First-principles data

CaLa2PdO6 in P21/c, temp. 300 K
functional: r2SCAN
lattice thermal conductivity (k_L): 3.2 W m⁻¹ K⁻¹
lattice contribution to thermal conductivity in the isotopically pure limit: 3.2 W m⁻¹ K⁻¹
lattice thermal conductivity of a polycrystal with 100 nm grains: 2.3 W m⁻¹ K⁻¹
phonon thermal diffusivity: 1.3 mm²/s
C_V/V: 2.46 MJ/(m³ K)
specific-heat-weighted anharmonic phonon linewidth in percent of frequency: 2.7

Cu2HgSnSe3S in Cm, temp. 300 K
functional: r2SCAN
lattice thermal conductivity (k_L): 1.6 W m⁻¹ K⁻¹
lattice contribution to thermal conductivity in the isotopically pure limit: 1.6 W m⁻¹ K⁻¹
lattice thermal conductivity of a polycrystal with 100 nm grains: 0.93 W m⁻¹ K⁻¹
phonon thermal diffusivity: 0.95 mm²/s
C_V/V: 1.66 MJ/(m³ K)
specific-heat-weighted anharmonic phonon linewidth in percent of frequency: 4.8

KCr3S5 in C2/m, temp. 600 K
functional: r2SCAN
κ_lat (a axis): 1.3 W m⁻¹ K⁻¹
κ_L along b: 4.9 W m⁻¹ K⁻¹
κ_L,c: 2.3 W m⁻¹ K⁻¹

InVO4 in Pnc2, temp. 300 K
functional: r2SCAN
κ_lat (a axis): 8.0 W m⁻¹ K⁻¹
κ_L along b: 5.5 W m⁻¹ K⁻¹
κ_L,c: 3.3 W m⁻¹ K⁻¹

CuAsS2 in Pnma, at 300 K
functional: r2SCAN+rVV10
κ_lat (a axis): 3.4 W m⁻¹ K⁻¹
κ_L along b: 3.8 W m⁻¹ K⁻¹
κ_L,c: 1.7 W m⁻¹ K⁻¹

BaYAgSe2S in Cmcm, temp. 300 K
functional: r2SCAN+rVV10
κ_lat (a axis): 3.1 W m⁻¹ K⁻¹
κ_L along b: 1.8 W m⁻¹ K⁻¹
κ_L,c: 2.6 W m⁻¹ K⁻¹

MgAlCrO4 in Imma, temp. 600 K
functional: r2SCAN+U
lattice thermal conductivity (k_L): 17 W m⁻¹ K⁻¹
lattice contribution to thermal conductivity in the isotopically pure limit: 18 W m⁻¹ K⁻¹
lattice thermal conductivity of a polycrystal with 100 nm grains: 11 W m⁻¹ K⁻¹
phonon thermal diffusivity: 4.6 mm²/s
C_V/V: 3.76 MJ/(m³ K)
specific-heat-weighted anharmonic phonon linewidth in percent of frequency: 1.4

Bi4Ti3O12 in Pc, at 300 K
functional: r2SCAN
lattice thermal conductivity (k_L): 1.3 W m⁻¹ K⁻¹
lattice contribution to thermal conductivity in the isotopically pure limit: 1.3 W m⁻¹ K⁻¹
lattice thermal conductivity of a polycrystal with 100 nm grains: 1.3 W m⁻¹ K⁻¹
phonon thermal diffusivity: 0.51 mm²/s
C_V/V: 2.58 MJ/(m³ K)
specific-heat-weighted anharmonic phonon linewidth in percent of frequency: 6.6

ordered ZnTe0.125Se0.875 in F-43m, temp. 600 K
functional: r2SCAN
lattice thermal conductivity (k_L): 6.0 W m⁻¹ K⁻¹
lattice contribution to thermal conductivity in the isotopically pure limit: 6.2 W m⁻¹ K⁻¹
lattice thermal conductivity of a polycrystal with 100 nm grains: 3.6 W m⁻¹ K⁻¹
phonon thermal diffusivity: 3.5 mm²/s
C_V/V: 1.74 MJ/(m³ K)
specific-heat-weighted anharmonic phonon linewidth in percent of frequency: 2.7

ordered Sn0.5Ge0.5O2 in I41md, temp. 600 K
functional: r2SCAN
lattice thermal conductivity (k_L): 8.0 W m⁻¹ K⁻¹
lattice contribution to thermal conductivity in the isotopically pure limit: 8.0 W m⁻¹ K⁻¹
lattice thermal conductivity of a polycrystal with 100 nm grains: 5.9 W m⁻¹ K⁻¹
phonon thermal diffusivity: 2.3 mm²/s
C_V/V: 3.51 MJ/(m³ K)
specific-heat-weighted anharmonic phonon linewidth in percent of frequency: 3.1

Cu2MgSiSe2S2 in Fmm2, temp. 600 K
functional: r2SCAN
κ_lat (a axis): 2.8 W m⁻¹ K⁻¹
κ_L along b: 2.5 W m⁻¹ K⁻¹
κ_L,c: 2.1 W m⁻¹ K⁻¹

Gd2HfO5 in C2/c, temp. 300 K
functional: r2SCAN
κ_lat (a axis): 2.1 W m⁻¹ K⁻¹
κ_L along b: 1.9 W m⁻¹ K⁻¹
κ_L,c: 1.8 W m⁻¹ K⁻¹

SrSnGeO5 in C2/c, at 600 K
functional: r2SCAN
κ_lat (a axis): 2.3 W m⁻¹ K⁻¹
κ_L along b: 2.2 W m⁻¹ K⁻¹
κ_L,c: 2.0 W m⁻¹ K⁻¹

BaSrTe2 in R-3m, at 300 K
functional: r2SCAN+rVV10
κ_lat (a axis): 7.0 W m⁻¹ K⁻¹
κ_L along b: 7.0 W m⁻¹ K⁻¹
κ_L,c: 7.3 W m⁻¹ K⁻¹

Fe(SeO4)F in P-1, temp. 600 K
functional: r2SCAN+U
lattice thermal conductivity (k_L): 2.0 W m⁻¹ K⁻¹
lattice contribution to thermal conductivity in the isotopically pure limit: 2.0 W m⁻¹ K⁻¹
lattice thermal conductivity of a polycrystal with 100 nm grains: 1.8 W m⁻¹ K⁻¹
phonon thermal diffusivity: 0.71 mm²/s
C_V/V: 2.83 MJ/(m³ K)
specific-heat-weighted anharmonic phonon linewidth in percent of frequency: 5.8

Rb2USi4O12 in P-1, at 300 K
functional: r2SCAN
κ_lat (a axis): 0.96 W m⁻¹ K⁻¹
κ_L along b: 0.58 W m⁻¹ K⁻¹
κ_L,c: 0.77 W m⁻¹ K⁻¹

SrCa5Se6 in C2/m, at 300 K
functional: r2SCAN+rVV10
κ_lat (a axis): 9.4 W m⁻¹ K⁻¹
κ_L along b: 8.7 W m⁻¹ K⁻¹
κ_L,c: 9.6 W m⁻¹ K⁻¹

NaAg3O2 in Ibam, temp. 300 K
functional: r2SCAN
lattice thermal conductivity (k_L): 2.3 W m⁻¹ K⁻¹
lattice contribution to thermal conductivity in the isotopically pure limit: 2.3 W m⁻¹ K⁻¹
lattice thermal conductivity of a polycrystal with 100 nm grains: 1.9 W m⁻¹ K⁻¹
phonon thermal diffusivity: 0.99 mm²/s
C_V/V: 2.30 MJ/(m³ K)
specific-heat-weighted anharmonic phonon linewidth in percent of frequency: 2.7

BaMgMnS3 in Cmcm, temp. 300 K
functional: r2SCAN
lattice thermal conductivity (k_L): 1.6 W m⁻¹ K⁻¹
lattice contribution to thermal conductivity in the isotopically pure limit: 1.6 W m⁻¹ K⁻¹
lattice thermal conductivity of a polycrystal with 100 nm grains: 1.3 W m⁻¹ K⁻¹
phonon thermal diffusivity: 0.95 mm²/s
C_V/V: 1.69 MJ/(m³ K)
specific-heat-weighted anharmonic phonon linewidth in percent of frequency: 4.4

Ca2NiCoSi4O12 in C2, at 300 K
functional: r2SCAN+U
κ_lat (a axis): 6.2 W m⁻¹ K⁻¹
κ_L along b: 5.4 W m⁻¹ K⁻¹
κ_L,c: 10 W m⁻¹ K⁻¹

Lu7YO12 in I212121, temp. 600 K
functional: r2SCAN
κ_lat (a axis): 5.6 W m⁻¹ K⁻¹
κ_L along b: 5.8 W m⁻¹ K⁻¹
κ_L,c: 5.6 W m⁻¹ K⁻¹

AlVAsO6 in P42nm, temp. 600 K
functional: r2SCAN+U
lattice thermal conductivity (k_L): 10 W m⁻¹ K⁻¹
lattice contribution to thermal conductivity in the isotopically pure limit: 10 W m⁻¹ K⁻¹
lattice thermal conductivity of a polycrystal with 100 nm grains: 7.5 W m⁻¹ K⁻¹
phonon thermal diffusivity: 2.5 mm²/s
C_V/V: 4.01 MJ/(m³ K)
specific-heat-weighted anharmonic phonon linewidth in percent of frequency: 2.4

BaBiO(AsO4) in P-1, temp. 300 K
functional: r2SCAN
κ_lat (a axis): 2.3 W m⁻¹ K⁻¹
κ_L along b: 2.8 W m⁻¹ K⁻¹
κ_L,c: 1.9 W m⁻¹ K⁻¹

FeO in C2/c, temp. 600 K
functional: r2SCAN+U
lattice thermal conductivity (k_L): 4.6 W m⁻¹ K⁻¹
lattice contribution to thermal conductivity in the isotopically pure limit: 4.6 W m⁻¹ K⁻¹
lattice thermal conductivity of a polycrystal with 100 nm grains: 3.8 W m⁻¹ K⁻¹
phonon thermal diffusivity: 1.2 mm²/s
C_V/V: 3.84 MJ/(m³ K)
specific-heat-weighted anharmonic phonon linewidth in percent of frequency: 8.0